Calculated properties

- monoclinic CaNi2GaO6 [C2]: r2SCAN+rVV10 cell volume V (Z = 2) 229.0 Å³, volume per atom 11.45 Å³
- tetragonal Cu2HgZrSe4 [I-42m]: r2SCAN meta-GGA cell volume V (Z = 2) 393.9 Å³
- NaCa3N [P3m1]: DFT (PBEsol) cell volume V 143.7 Å³, number of atoms in the cell 5
- HoIr3B2 [P6/mmm]: r2SCAN meta-GGA cell volume V 79.62 Å³, number of atoms in the cell 6, volume per atom 13.27 Å³
- CaSi2 [P4132]: PET-OMAD-S (machine-learned potential) cell volume V (12 atoms) 252.8 Å³
- hexagonal BaRh [P63/mmc]: HSE03 cell volume V 120.5 Å³, number of formula units Z 2, volume per atom 30.13 Å³
- cubic lead titanate: vdW-DF cell volume V (Z = 1) 64.41 Å³
- Zr5CuPb3 [P63/mcm]: r2SCAN meta-GGA cell volume V (Z = 2) 393.4 Å³
- tetragonal Cd2BaP2 [I4/mmm]: WC cell volume V (Z = 2) 238.5 Å³
- hexagonal Ba6N2BiSb [P-6m2]: vdW-DF-C09 cell volume V (10 atoms) 320.3 Å³
- cubic Ti2Ge [Fd-3m]: DFT (PBEsol) cell volume V 837.0 Å³, number of formula units Z 16
- Sr2AcGa2N3 [I4/mmm]: r2SCAN meta-GGA cell volume V (16 atoms) 309.3 Å³
- orthorhombic HfCuSi [Pnma]: r2SCAN meta-GGA cell volume V 179.8 Å³, number of formula units Z 4
- VSTe [P2/m]: r2SCAN+rVV10 cell volume V 130.1 Å³, number of formula units Z 2
- CoNiGeSi [P21/m]: DFT (PBE) cell volume V (Z = 2) 102.3 Å³
- trigonal SiGe4C [P3m1]: GFN1-xTB (tight binding) cell volume V (Z = 1) 122.1 Å³, volume per atom 20.35 Å³